crystal, symmetry, system, method, remark, defect formation energy [eV]
Y2TiNbSi2, P-4m2, "neutral titanium-on-niobium antisite (Ti(Nb)), 24-atom supercell, elemental reference states", PET-OMat-S (machine-learned potential), -, -0.03
MgPt5Ag2, C2/m, "neutral O interstitial, 32-atom cell, from the pure elements", r2SCAN, -, 0.98
MgRh2Si, P4/mmm, "neutral Rh-on-Si antisite, 32-atom cell, from the pure elements", LDA, doubtful: it includes the strain energy of another functional's geometry, 2.50
R-Nb2O5, C2/m, "neutral missing niobium atom (V(Nb)), niobium-rich environment", r2SCAN, -, 13.30
Y2NiPt3Si4, P-4m2, "neutral missing platinum atom (V(Pt)), Wyck. 1b, frac. coords. 0.5 0.5 0, Pt-rich environment", r2SCAN, -, 2.62
LuIr3B2, P6/mmm, "neutral missing boron atom (V(B)), 36-atom supercell, elemental reference states", r2SCAN, -, 0.54
CdGeO3 ilmenite, R-3, "neutral missing cadmium atom (V(Cd)), cadmium-rich environment", r2SCAN, -, 5.59
Pt5Al, P-62m, "neutral missing platinum atom (V(Pt)) (next to 2 Al and 10 Pt), 36-atom supercell, Al-rich conditions", r2SCAN, -, 0.66